{"formula": "V5Fe2Si", "sg": "Pn-3m", "xc": "r²SCAN", "unit cell volume (16 atoms) [Å³]": 199.4}
{"formula": "Mn2SiO4", "sg": "Pnma", "xc": "revPBE", "unit cell volume (Z = 4) [Å³]": 339.1}
{"formula": "Sr3SnTe4", "sg": "Pmm2", "xc": "HSE06", "unit-cell volume (Z = 1) [Å³]": 293.0}
{"formula": "NaLi2TlI4", "sg": "Cmmm", "xc": "LDA", "unit cell volume (16 atoms) [Å³]": 492.3, "volume per atom [Å³]": 30.77}
{"formula": "Sc8Te7S5", "sg": "C2", "xc": "r²SCAN", "conventional cell volume [Å³]": 1058, "number of formula units Z": 2}
{"formula": "Zr2Ga3Al3", "sg": "P-4m2", "xc": "PET-OMAD-S (machine-learned potential)", "cell volume V [Å³]": 133.4, "number of atoms in the cell": 8}
{"formula": "Ti3MoCu2", "sg": "P4/mmm", "xc": "r²SCAN", "cell volume (6 atoms) [Å³]": 88.85, "volume per atom [Å³]": 14.81}
{"formula": "Sr3Zr2RuO9", "sg": "P4/mmm", "xc": "PBEsol", "unit-cell volume [Å³]": 200.9, "number of atoms in the cell": 15, "volume per atom [Å³]": 13.39}